Simulation summary

| compound | space group | functional | result |
|---|---|---|---|
| SnGa<sub>2</sub>Ba | Pnma, #62 | DFT-r2SCAN | conventional cell volume 436.8 Å³; number of formula units Z 4 |
| L12 Al<sub>3</sub>Y | - | optB88-vdW | conventional cell volume (4 atoms) 77.68 Å³ |
| AuNaC<sub>2</sub> | P4/mmm, #123 | PET-OMat-S (machine-learned potential) | conventional cell volume (4 atoms) 75.71 Å³ |
| Ni<sub>2</sub>YMgP<sub>2</sub> | P-3m1, #164 | DFT-PBEsol | conventional cell volume 91.46 Å³; number of formula units Z 1; volume per atom 15.24 Å³ |
| SnZnCuAgSe<sub>4</sub> | I-4, #82 | HSE12 | conventional cell volume 398.9 Å³; number of atoms in the cell 16 |
| Ga<sub>2</sub>CuAgSe<sub>4</sub> | I-42m, #121 | DFT-HSE06 | conventional cell volume 376.8 Å³; number of atoms in the cell 16; volume per atom 23.55 Å³ |
| Co<sub>4</sub>NbSc<sub>3</sub> | P4/mmm, #123 | SevenNet-0 (machine-learned potential) | conventional cell volume 120.5 Å³; number of atoms in the cell 8 |
| CuLiTe<sub>2</sub> | Pmm2, #25 | r2SCAN+rVV10 | conventional cell volume (Z = 1) 93.64 Å³ |
| Ni<sub>4</sub>CoSi<sub>10</sub> | C2/m, #12 | DFT-r2SCAN | conventional cell volume (Z = 2) 383.4 Å³ |
| CuMg2F6 | P42/mnm | r2SCAN+U | conventional cell volume 197.1 Å³; number of formula units Z 2 |
| γ-AlTi | - | DFT-r2SCAN | conventional cell volume 32.32 Å³; number of atoms in the cell 2; volume per atom 16.16 Å³ |
| PbZnCo<sub>2</sub> | Immm, #71 | MACE-MPA-0 (machine-learned potential) | conventional cell volume 115.4 Å³; number of atoms in the cell 8; volume per atom 14.43 Å³ |